Calculated properties

According to r²SCAN, Cu2SO4 in C2/c has an energy above hull (E_hull) of 101 meV atom⁻¹, a cohesive energy of 4.10 eV/atom and a density of 4.08 g/cm³. In the lab, Cu2SO4 (Fddd) shows a density of 3.605 g/cm³. According to r2SCAN+U+rVV10, the manganese tin bromide MnSn3Br8 in R-3m has an energy above hull (E_hull) of 49 meV atom⁻¹, a density of 4.48 g/cm³ and a ΔHf (incl. SOC) of -0.880 eV/atom. According to r2SCAN+rVV10, Rb2HoTmSe4 in P2/m (remark: 4f levels left out) has an energy above hull (E_hull) of 0.0 meV atom⁻¹ and a density of 5.79 g/cm³. At the r2SCAN+U level, SrNpTiO6 in P-31c shows an energy above hull (E_hull) of 42 meV atom⁻¹ and a density of 5.84 g/cm³. At the r2SCAN+rVV10 level, the rubidium potassium silver bromide RbK2AgBr5 in Cmc21 shows an energy above hull (E_hull) of 67 meV atom⁻¹, a cohesive energy of 2.87 eV/atom and a density of 3.76 g/cm³. At the r2SCAN+U level, the sodium calcium cobalt fluoride NaCaCoF6 in C2 shows an energy above hull (E_hull) of 20 meV atom⁻¹ and a density of 3.21 g/cm³. According to r2SCAN+U, LaCoTeO6 in P312 has an energy above hull (E_hull) of 0.0 meV atom⁻¹, a density of 6.01 g/cm³ and a ΔHf (incl. SOC) of -2.058 eV/atom. At the r²SCAN level, the potassium actinium tin oxide KAcSnO4 in I4mm shows an energy above hull (E_hull) of 1 meV atom⁻¹, a cohesive energy of 5.22 eV/atom, a density of 6.92 g/cm³ and a ΔHf (incl. SOC) of -2.500 eV/atom.